Simulation summary

When orthorhombic Al₃Ni₅ in Cmmm, No. 65 ((010) biaxial strain, ε_∥ = +3%, ε_⊥ = 0) is calculated with r2SCAN, the DOS within ~0.2 eV of E_F is 0.484 states/eV per atom, the E(ε) − E(0) is 24.46 meV/atom and the ⟨σ_∥⟩ (tension positive) is 10.66 GPa.